DFT results

* H3O6RbSe2 in P212121, #19: r2SCAN number of electrons in occupied 4p states per Rb atom 6.0, normalized first moment of the occupied Rb 4p projected density of states about the VBM -8.73 eV, number of electrons in occupied 1s states per H atom 0.4, normalized first moment of the occupied H 1s projected density of states about the VBM -6.84 eV, number of electrons in occupied 4p states per Se atom 2.2, normalized first moment of the occupied Se 4p projected density of states about the VBM -4.82 eV
* AuSbSnTe3 in P21/m, #11: r2SCAN+rVV10 number of electrons in occupied 5d states per Au atom 9.7, normalized first moment of the occupied Au 5d projected density of states about the VBM -4.49 eV, number of electrons in occupied 5s states per Sn atom 1.9, normalized first moment of the occupied Sn 5s projected density of states about the VBM -6.37 eV, number of electrons in occupied 5p states per Sn atom 2.0, number of electrons in occupied 5s states per Sb atom 1.9
* La2MgO6V in P21/c, #14: r2SCAN+U number of electrons in occupied 5d states per La atom 1.1, normalized first moment of the occupied La 5d projected density of states about the VBM -3.96 eV, number of electrons in occupied 4f states per La atom 0.2, normalized first moment of the occupied La 4f projected density of states about the VBM -2.97 eV, number of electrons in occupied 3d states per V atom 2.9, normalized first moment of the occupied V 3d projected density of states about the VBM -3.66 eV
* CoMg30NiO32 in P4/mmm, #123: r2SCAN+U number of electrons in occupied 3d states per Ni atom 8.2, normalized first moment of the occupied Ni 3d projected density of states about the VBM -2.76 eV, number of electrons in occupied 3d states per Co atom 7.2, normalized first moment of the occupied Co 3d projected density of states about the VBM -2.31 eV, number of electrons in occupied 2p states per O atom 5.5, normalized first moment of the occupied O 2p projected density of states about the VBM -2.57 eV
* Ga5Mn in I4/mcm, #140: r2SCAN number of electrons in occupied 3d states per Mn atom 5.8, DOS-weighted average of E − EF over occupied Mn 3d states -2.45 eV, number of electrons in occupied 4s states per Ga atom 1.1, DOS-weighted average of E − EF over occupied Ga 4s states -5.94 eV, number of electrons in occupied 4p states per Ga atom 2.0, DOS-weighted average of E − EF over occupied Ga 4p states -3.91 eV
* CrNaP2S6 in P21/c, #14: r2SCAN number of electrons in occupied 3d states per Cr atom 4.7, normalized first moment of the occupied Cr 3d projected density of states about the VBM -1.91 eV, number of electrons in occupied 3p states per P atom 2.9, number of electrons in occupied 3p states per S atom 4.6, normalized first moment of the occupied S 3p projected density of states about the VBM -2.32 eV
* ordered AuSb0.5As0.5 in R-3m, #166: r2SCAN number of electrons in occupied 5d states per Au atom 9.6, DOS-weighted average of E − EF over occupied Au 5d states -4.85 eV, number of electrons in occupied 5s states per Sb atom 1.9, DOS-weighted average of E − EF over occupied Sb 5s states -9.35 eV, number of electrons in occupied 5p states per Sb atom 3.2, DOS-weighted average of E − EF over occupied Sb 5p states -3.69 eV
* Na2NiSe2 in Cmc21, #36: r2SCAN number of electrons in occupied 3d states per Ni atom 8.8, normalized first moment of the occupied Ni 3d projected density of states about the VBM -1.31 eV, number of electrons in occupied 4p states per Se atom 4.9, normalized first moment of the occupied Se 4p projected density of states about the VBM -2.91 eV
* Rb8O3Br2 in P63mc: r2SCAN+rVV10 number of electrons in occupied 4p states per Rb atom 6.0, normalized first moment of the occupied Rb 4p projected density of states about the VBM -11.16 eV, number of electrons in occupied 2p states per O atom 5.4, normalized first moment of the occupied O 2p projected density of states about the VBM -0.24 eV, number of electrons in occupied 4p states per Br atom 5.8, normalized first moment of the occupied Br 4p projected density of states about the VBM -3.42 eV
* Bi3C3Sc4Y2 in C2/c, #15: r2SCAN number of electrons in occupied 6p states per Bi atom 3.6, DOS-weighted average of E − EF over occupied Bi 6p states -3.11 eV
* BiIn2Zn in P4/mmm, #123: r2SCAN+rVV10 number of electrons in occupied 3d states per Zn atom 10, DOS-weighted average of E − EF over occupied Zn 3d states -7.59 eV, number of electrons in occupied 5s states per In atom 1.5, DOS-weighted average of E − EF over occupied In 5s states -4.69 eV, number of electrons in occupied 5p states per In atom 2.0, DOS-weighted average of E − EF over occupied In 5p states -3.82 eV
* CsI3In2 in C2/c, #15: r2SCAN+rVV10 number of electrons in occupied 5p states per Cs atom 6.0, normalized first moment of the occupied Cs 5p projected density of states about the VBM -8.26 eV, number of electrons in occupied 5s states per In atom 1.9, normalized first moment of the occupied In 5s projected density of states about the VBM -3.03 eV, number of electrons in occupied 5p states per In atom 1.0, number of electrons in occupied 5p states per I atom 5.4